{"compound": "AcN (actinium nitride)", "space_group": "Fm-3m, No. 225", "method": "PBE", "cell volume V [Å³]": 170.2, "number of atoms in the cell": 8}
{"compound": "AcSCl", "space_group": "Pnma, No. 62", "method": "r2SCAN+rVV10", "cell volume V (Z = 4) [Å³]": 348.5}
{"compound": "PbBeZn2Se4", "space_group": "P3m1", "method": "PBEsol", "cell volume V (Z = 1) [Å³]": 190.8}
{"compound": "scandium aluminate perovskite", "method": "SCAN", "cell volume V (Z = 4) [Å³]": 184.4}
{"compound": "stannite copper cadmium germanium sulfide", "method": "PBEsol", "cell volume V (16 atoms) [Å³]": 311.4}
{"compound": "Co4Cu3Ag", "space_group": "P-6m2", "method": "PET-OMat-S (machine-learned potential)", "cell volume V [Å³]": 97.22, "number of atoms in the cell": 8}
{"compound": "CdCu7", "space_group": "Fm-3m, No. 225", "method": "GFN1-xTB (tight binding)", "cell volume V [Å³]": 464.3, "number of atoms in the cell": 32}
{"compound": "TaZrN3", "space_group": "R-3, No. 148", "method": "r2SCAN", "cell volume V (hexagonal axes) [Å³]": 365.7, "number of formula units Z": 6, "volume per atom [Å³]": 12.19}
{"compound": "InBi3O7", "space_group": "C2221, No. 20", "method": "HSE06", "cell volume V [Å³]": 632.3, "number of formula units Z": 4}
{"compound": "Ru2Nb4CN", "space_group": "P-3m1, No. 164", "method": "PET-MAD-S 1.6 (machine-learned potential)", "cell volume V [Å³]": 110.0, "number of atoms in the cell": 8}
{"compound": "Pb5Se2Te3", "space_group": "R-3m, No. 166", "method": "PET-MAD-S 1.6 (machine-learned potential)", "cell volume V (hexagonal axes, 30 atoms) [Å³]": 986.2, "volume per atom [Å³]": 32.87}
{"compound": "Hf8HgZn2C6Bi", "space_group": "Pmm2, No. 25", "method": "r2SCAN", "cell volume V (Z = 2) [Å³]": 556.2}